| Compound | Symmetry | Theory | Unit cell volume [Å³] | Number of formula units Z | Volume per atom [Å³] |
|---|---|---|---|---|---|
| Mn3Fe3Si2 | Im-3m | PBE | 366.7 | 4 | 11.46 |